{"compound": "Cd4S6Si", "space_group": "Cc, No. 9", "method": "PET-OMat-S (machine-learned potential)", "volume of the unit cell (Z = 4) [Å³]": 1068}
{"compound": "F6LuRb2Tl", "space_group": "P2_1, No. 4", "method": "HSE06", "unit-cell volume (Z = 2) [Å³]": 436.8}
{"compound": "ordered Li3As0.5P0.5", "space_group": "P-6m2, No. 187", "method": "HSE06", "volume of the conventional unit cell (8 atoms) [Å³]": 120.6}
{"compound": "alpha-MnTe", "space_group": "P63/mmc", "method": "LDA", "cell volume V (Z = 2) [Å³]": 85.89}
{"compound": "AgCo", "space_group": "P3m1, No. 156", "method": "MACE-MPA-0 (machine-learned potential)", "volume of the conventional unit cell (Z = 2) [Å³]": 59.03}
{"compound": "RhSn4Y2", "space_group": "Amm2, No. 38", "method": "r²SCAN", "cell volume V (14 atoms) [Å³]": 345.9, "volume per atom [Å³]": 24.71}
{"compound": "CaO2SeZr", "space_group": "P4/mmm, No. 123", "method": "LDA", "cell volume V (5 atoms) [Å³]": 88.25, "volume per atom [Å³]": 17.65}
{"compound": "MgNaO2Rb", "space_group": "C2/c, No. 15", "method": "r²SCAN", "unit cell volume (20 atoms) [Å³]": 316.2}
{"compound": "LiN2Nb", "space_group": "R-3m, No. 166", "method": "r²SCAN", "unit cell volume (hexagonal axes) [Å³]": 124.8, "number of atoms in the cell": 12}
{"compound": "Mn3Sn", "space_group": "Pm-3n, No. 223", "method": "r²SCAN", "volume of the conventional unit cell (8 atoms) [Å³]": 134.1}
{"compound": "Ba2SrSn3O9", "space_group": "P4/mmm", "method": "SevenNet-0 (machine-learned potential)", "cell volume V (Z = 1) [Å³]": 216.4}
{"compound": "Au4La3Si4", "space_group": "P-4m2, No. 115", "method": "r²SCAN", "cell volume [Å³]": 237.9, "number of formula units Z": 1}
{"compound": "C3GaNSn3", "space_group": "Pm, No. 6", "method": "HSE06", "conventional cell volume [Å³]": 118.4, "number of atoms in the cell": 8, "volume per atom [Å³]": 14.81}
{"compound": "GeSc2Se", "space_group": "R-3m, No. 166", "method": "r²SCAN", "unit-cell volume (hexagonal axes) [Å³]": 250.8, "number of atoms in the cell": 12}
{"compound": "ordered Ga0.5Al0.5N", "space_group": "P3m1, No. 156", "method": "PET-OMat-S (machine-learned potential)", "volume of the unit cell [Å³]": 44.75, "number of atoms in the cell": 4}
{"compound": "La4Pd5Rh2", "space_group": "P2/m, No. 10", "method": "r²SCAN", "unit cell volume [Å³]": 240.9, "number of formula units Z": 1}